First-principles data

r²SCAN predicts that YHTe in P-6m2 has a ΔHf of -1.34 eV per atom.
r²SCAN gives the (011) surface of monoclinic LiYO2 in P21/c an E_surf of 0.93 J/m².